## Ba3Bi2(PO4)4 (C2/c, No. 15), Bi-on-Ba antisite, site 4e at 0 0.05 0.25, in the growth that favours it most
r2SCAN with HSE06 band edges results
formation energy with Fermi level at valence band top (charge +3): -2.11 eV
formation energy with Fermi level at valence band top (charge +1): -2.85 eV
formation energy with Fermi level at valence band top (charge -1): 5.41 eV

## Y3Pd2Ga4 (C2/m, No. 12)
r²SCAN results
remark: metallic, and in good metals electrons carry most of the heat
bulk over shear modulus: 1.87
longitudinal sound speed: 4.74 km/s
transverse sound speed: 2.65 km/s
mean sound speed: 2.95 km/s
Debye temperature: 323 K
minimum lattice thermal conductivity: 0.76 W/(m K)

## rhombohedral Ti5Al2C3(0001) on hexagonal CdS(10-10)
r2SCAN+rVV10 results
shortest distance across: 2.43 Å
interface dipole: -0.29 eV

## PbNiF6 (R-3, No. 148)
r2SCAN+U results
gap slope with pressure: -12.7 meV/GPa
calculated gap slope with log volume: 0.37 eV
calculated least direct gap slope with log volume: 0.37 eV
log moment slope with log volume: -0.06
hydrostatic bulk modulus: 28.8 GPa

## Mg2ZnO3 (Cmc21), Li on Zn's site
r2SCAN with HSE06 band edges results
remark: further charges may be stable
transition level above valence band (0/-1): 1.51 eV
transition level below conduction band (0/-1): 2.79 eV

## AgMgBeAlTe4 (I-4, No. 82)
r2SCAN+rVV10 results
energy of formation: -0.55 eV per atom

## KTiI3 (P1, No. 1)
r2SCAN+U+rVV10 results
sizes of spin moments (with spin-orbit coupling, Ti): 1.68 μB
net spin moment (with spin-orbit coupling): 0.67 μB per formula unit

## Sr3AsP (Pnma, No. 62), temperature: 300
Boltzmann equation in r2SCAN results
mean lattice thermal conductivity in r2SCAN at 300 K: 1.68 W/(m K)
lattice thermal conductivity in its worst direction at 300 K by the Boltzmann equation in r2SCAN: 1.12 W/(m K)
ratio of the best direction's lattice thermal conductivity to the worst's at 300 K by the Boltzmann equation in r2SCAN: 2.08
mean width of the phonons, as a share of their frequency, at 300 K by the Boltzmann equation in r2SCAN: 1.91 %
share of the lattice thermal conductivity that is tunnelling between modes at 300 K by the Boltzmann equation in r2SCAN: 12.04 %